Calculations on Ba₃Si₂As₄ [C2/c] with DFT-r2SCAN yield a unit cell volume (36 atoms) of 1106 Å³ and a volume per atom of 30.73 Å³.

With DFT (LDA), we obtain for NbSiC₂ [P6₃mc] a unit cell volume (Z = 2) of 95.54 Å³.

Calculations on Ba₂CdF₆ [I4/mmm] with DFT-r2SCAN yield a unit cell volume of 298.9 Å³ and a number of atoms in the cell of 18.

Calculations on RbBe₂(BO₃)F₂ [R3̄c] with DFT-r2SCAN yield a unit cell volume (hexagonal axes) of 675.5 Å³ and a number of formula units Z of 6.